We ran DFT-PBE on GeO$_4$Ti in P2$_1$/c and found that its unit cell volume is 122.8 Å³ and its number of formula units Z is 2.

We ran DFT-PBE on Be$_2$C$_2$Ce in Fddd and found that its cell volume V (40 atoms) is 408.0 Å³.

When Cl$_5$CsSn$_2$ in I4/mcm is calculated with DFT-r2SCAN, the conventional cell volume is 1015 Å³, the number of atoms in the cell is 32 and the volume per atom is 31.73 Å³.

We ran MACE-MPA-0 (machine-learned potential) on Li3Ca3CdPb in R-3m and found that its cell volume (hexagonal axes, 24 atoms) is 672.5 Å³ and its volume per atom is 28.02 Å³.

When BiSbTe3 in R3m is calculated with rev-vdW-DF2, the volume of the unit cell (hexagonal axes) is 505.6 Å³ and the number of formula units Z is 3.

We ran vdW-DF2 on N$_3$Nb$_2$Ta in P31m and found that its volume of the unit cell (12 atoms) is 168.2 Å³.

We ran DFT-PBEsol on CuV$_5$ in Cmmm and found that its conventional cell volume is 152.8 Å³ and its number of atoms in the cell is 12.

When O$_6$PbRuSr$_2$ in C2/m is calculated with DFT-PBE, the cell volume V (20 atoms) is 274.5 Å³.

We ran DFT-PBEsol on NaAcPb₂S₄ in No. 119 and found that its cell volume is 414.8 Å³ and its number of atoms in the cell is 16.

When HgO$_3$Pb in R-3 is calculated with DFT-r2SCAN, the cell volume V (hexagonal axes) is 435.3 Å³, the number of atoms in the cell is 30 and the volume per atom is 14.51 Å³.

When GeSi$_2$Sn$_2$ in R3m is calculated with SevenNet-0 (machine-learned potential), the unit-cell volume (hexagonal axes) is 806.3 Å³, the number of formula units Z is 6 and the volume per atom is 26.88 Å³.

When In$_3$Pd$_2$Sn in Pn-3m is calculated with DFT-r2SCAN, the unit cell volume (12 atoms) is 263.0 Å³.

We ran DFT-PBEsol on AgGaSe2 in Ama2 and found that its cell volume V (32 atoms) is 787.3 Å³.

When Al$_3$In$_2$P$_5$ in R3m is calculated with DFT-PBEsol, the volume of the unit cell (hexagonal axes, 30 atoms) is 669.8 Å³.

We ran DFT-r2SCAN on CCs$_3$O$_8$V in Cm and found that its unit cell volume is 493.5 Å³, its number of atoms in the cell is 26 and its volume per atom is 18.98 Å³.

We ran DFT-PBE on AlGaO$_3$ in R3c and found that its unit cell volume (hexagonal axes) is 282.6 Å³ and its number of atoms in the cell is 30.

We ran DFT-r2SCAN on Ga$_3$MgO in Pm-3m and found that its cell volume V is 86.86 Å³ and its number of atoms in the cell is 5.

We ran r2SCAN+rVV10 on B$_3$Br$_3$H$_3$N$_3$ in Pnma and found that its cell volume is 770.4 Å³ and its number of formula units Z is 4.

When Cr$_2$IrRh in Pmmm is calculated with DFT-r2SCAN, the volume of the conventional unit cell (Z = 1) is 54.44 Å³.

We ran DFT-r2SCAN on LuNi2B2C in I4/mmm and found that its cell volume V (Z = 2) is 124.8 Å³.

When Nb (niobium) in Fddd is calculated with optB88-vdW, the unit-cell volume is 147.0 Å³ and the number of atoms in the cell is 8.

When BaO$_6$SrTiZr in Pmm2 is calculated with DFT-PBEsol, the cell volume V is 134.5 Å³ and the number of atoms in the cell is 10.

When MnSb$_2$Ti$_4$ in I4/mcm is calculated with DFT-r2SCAN, the unit cell volume is 534.8 Å³ and the number of atoms in the cell is 28.

When K$_2$NiF$_6$ (potassium hexafluoronickelate(IV)) in Fm-3m is calculated with DFT-HSE06, the unit cell volume is 553.3 Å³, the number of atoms in the cell is 36 and the volume per atom is 15.37 Å³.